First-principles data

At the r²SCAN level, GeSiON2 in Cm shows an elastic constant (C44) of 49.4 GPa, an elastic constant (C55) of 121 GPa, an elastic constant (C66) of 63.7 GPa, an elastic constant (C15) of -1.8 GPa, an elastic constant (C25) of 2.2 GPa and an elastic constant (C35) of 0.9 GPa.
According to r²SCAN, CaNiAs2 in Cmcm has an elastic constant (C11) of 114 GPa, an elastic constant (C12) of 59.1 GPa, an elastic constant (C13) of 59.4 GPa, an elastic constant (C22) of 156 GPa, an elastic constant (C23) of 69.1 GPa and an elastic constant (C33) of 129 GPa.